| Formula | Space group | Case | measured | Theory | Remark | Highest zone-center phonon frequency [cm-1] |
|---|---|---|---|---|---|---|
| PbMg4SeTe4 | I4/mmm | at 2 GPa | - | DFT-r2SCAN | without LO-TO splitting | 229 |
| rock-salt YbS | Fm-3m | - | zone-centre TO phonon 195 cm⁻¹ (300 K) | rev-vdW-DF2 | without LO-TO splitting | 230 |
| Cs5Ta2Nb3O10F10 | Cm | - | - | DFT-r2SCAN | without LO-TO splitting | 949 |
| ZrGe2CuN | P4/mmm | - | - | DFT-HSE06 | without LO-TO splitting | 589 |